Simulation summary

vdW-DF-cx predicts that Ti2HfMoSi4 (Pmm2) has a formation enthalpy of -0.4 eV per atom.
DFT-r2SCAN gives trigonal ScTi₁₀As₁₂ (P3m1) a V/N of 18 Å³ per atom.